Sr2CaAg3Bi4 in P-4m2 was studied in r2SCAN+rVV10, where its (ρλ)_max (worst transport axis) equals 350 ×10⁻¹⁶ Ω m².